Simulation summary

GaS$_4$Sb (I$\bar{4}$, no. 82) / r2SCAN+rVV10 / heat of formation -0.37 eV/atom
Ga7Al5 (C2/m) / r2SCAN / heat of formation 0.11 eV/atom
Ni2Ge3 (P63/mmc), no spin / r2SCAN / heat of formation -0.17 eV/atom
LiRhS$_2$ (R$\bar{3}$m, no. 166) / r2SCANh / heat of formation -0.99 eV/atom